Calculated properties

Task: estimate the MACE-MPA-0 (a learned potential that was trained on PBE), at its own relaxed structure and not DFT's result for zinc-blende GaAs [F-43m].
Answer: unit cell volume (8 atoms) 189.0 Å³

Task: estimate the r²SCAN+rVV10 result for Sc₂InTe [No. 194].
Answer: unit cell volume 202.6 Å³ and number of formula units Z 2

Q: What does DFT (r2SCAN) give for SrBi4Ta2O11Te [Pmc21]?
A: The unit cell volume (38 atoms) is 592.0 Å³.

Q: What does PBE+D3(BJ) give for NaBH₈O₇ [No. 2]?
A: The unit cell volume (Z = 2) is 283.9 Å³.

Q: What does DFT (r2SCAN) give for Ti₃PtAl₂N [No. 227]?
A: The unit cell volume is 1530 Å³, the number of atoms in the cell is 112 and the volume per atom is 13.66 Å³.

Q: What does r²SCAN+SOC give for VTi₂SiC₄ [No. 156]?
A: The unit cell volume (Z = 1) is 95.50 Å³ and the volume per atom is 11.94 Å³.

Q: What does GFN1-xTB (tight binding) give for AgCuAuI₂Br₂ [No. 39] (remark: doubtful: it relaxed to a cell whose proportions differ from the given one's by over 8%)?
A: The unit cell volume (Z = 4) is 889.7 Å³.

Task: estimate the r²SCAN+rVV10+SOC result for SnSeS₄ [No. 10].
Answer: unit cell volume (6 atoms) 133.1 Å³

Task: estimate the r²SCAN+rVV10 result for BaGe₂F₆ [No. 71].
Answer: unit cell volume (Z = 2) 293.9 Å³

Task: estimate the r²SCAN+U result for Pb3Cu8ZnO8 [C2].
Answer: unit cell volume 585.6 Å³, number of formula units Z 2 and volume per atom 14.64 Å³

Task: estimate the r²SCAN+rVV10 result for CsSnSb [No. 62].
Answer: unit cell volume (24 atoms) 1093 Å³ and volume per atom 45.56 Å³

Q: What does DFT (r2SCAN) give for TaO(AsO₄) [No. 62]?
A: The unit cell volume (28 atoms) is 384.2 Å³.

Q: What does DFT-PBEsol give for Nb₃Cr₈Zn [No. 156]?
A: The unit cell volume (Z = 1) is 158.2 Å³.

Q: What does DFT-PBE give for CdZnTe₂ [No. 156]?
A: The unit cell volume is 131.3 Å³ and the number of formula units Z is 1.

Task: estimate the DFT-PBEsol result for CaGe2 [P63mc].
Answer: unit cell volume (6 atoms) 138.7 Å³

Q: What does DFT (LDA) give for Zn₄SeS₃ [No. 215]?
A: The unit cell volume is 155.6 Å³ and the number of formula units Z is 1.